First-principles data

## AlZn2Ag (No. 119)
r2SCAN+SOC results
unit cell volume: 123.4 Å³
number of formula units Z: 2

## Sr4Cu2Al3 (C2/m)
r²SCAN results
unit cell volume: 509.8 Å³
number of formula units Z: 2
volume per atom: 28.32 Å³

## Zn2GePbAs4 (Fmm2)
GGA-PBEsol results
unit cell volume: 775.5 Å³
number of formula units Z: 4
volume per atom: 24.23 Å³

## AlMn8Nb3 (No. 156)
GGA-PBE results
unit cell volume: 154.4 Å³
number of atoms in the cell: 12

## Xe (No. 225)
PBEsol+D3 results
unit cell volume: 215.0 Å³
number of atoms in the cell: 4

## ZrSrO3 (No. 194)
HSE results
unit cell volume: 442.0 Å³
number of formula units Z: 6

## In6Se7 (P21/m)
GGA-PBEsol results
unit cell volume: 657.7 Å³
number of atoms in the cell: 26
volume per atom: 25.30 Å³

## CuSiO3 (Pmma)
rVV10 results
remark: not the ground state
unit cell volume: 117.9 Å³
number of formula units Z: 2
volume per atom: 11.79 Å³

## CsCr2F6 (C2)
PBE+U results
unit cell volume (36 atoms): 704.2 Å³

## LiBeP (P4/nmm)
r2SCAN+rVV10 results
unit cell volume (6 atoms): 77.64 Å³

## ordered PbS0.5Te0.5 (No. 6)
DFT-LDA results
unit cell volume (4 atoms): 117.6 Å³

## Y2La2Ba3O9 (No. 146)
GGA-PBEsol results
unit cell volume (hexagonal axes, 48 atoms): 862.7 Å³

## AuPt2Ba4 (No. 122)
r²SCAN results
unit cell volume (Z = 4): 939.1 Å³

## AgRb2Br7 (No. 139)
r²SCAN results
unit cell volume (20 atoms): 720.4 Å³
volume per atom: 36.02 Å³

## SnNiNd2 (No. 63)
GGA-PBEsol results
unit cell volume (16 atoms): 381.9 Å³

## W3TiS4Se4 (P-6m2)
PBE+D3(BJ) results
unit cell volume (12 atoms): 225.5 Å³

## InSmBa2Se5 (No. 36)
vdW-DF2 results
unit cell volume: 1206 Å³
number of formula units Z: 4

## Ti2SO2 (No. 5)
r²SCAN results
unit cell volume (20 atoms): 257.3 Å³

## SnAu2O4 (No. 10)
r2SCAN+rVV10 results
unit cell volume: 121.8 Å³
number of formula units Z: 1
volume per atom: 17.40 Å³

## AlW2C (No. 194)
TM results
unit cell volume: 104.6 Å³
number of formula units Z: 2
volume per atom: 13.07 Å³

## SnInAu (No. 216)
r²SCAN results
unit cell volume (12 atoms): 292.5 Å³

## CdTe (P63/mmc)
GGA-PBE results
unit cell volume (Z = 2): 116.4 Å³

## BiRhDy (No. 216)
GGA-PBEsol results
unit cell volume (Z = 4): 283.0 Å³

## VSi2 (No. 22)
r²SCAN results
unit cell volume (Z = 20): 749.4 Å³

## In2SrGeO6 (No. 43)
r²SCAN results
unit cell volume (320 atoms): 4336 Å³
volume per atom: 13.55 Å³

## SiTe2 (I4/mcm)
BEEF-vdW results
unit cell volume (Z = 4): 327.1 Å³

## AuRh3 (P-6m2)
AM05 results
unit cell volume (4 atoms): 57.47 Å³
volume per atom: 14.37 Å³

## Ca6N3I2Cl (No. 164)
r²SCAN results
unit cell volume (Z = 1): 257.8 Å³

## ordered Rb0.6Li0.4I (No. 71)
r2SCAN+D3(BJ)-ATM results
unit cell volume (20 atoms): 755.3 Å³

## Sn3TiS8 (No. 10)
PET-OMAD-S+D3(BJ) (machine-learned potential) results
remark: doubtful: it relaxed to a cell whose proportions differ from the given one's by over 8%
unit cell volume (12 atoms): 240.9 Å³

## MnMgRb2F6 (No. 225)
r²SCAN results
unit cell volume (Z = 4): 568.4 Å³

## AlVFe2 (No. 123)
r²SCAN results
unit cell volume (12 atoms): 135.8 Å³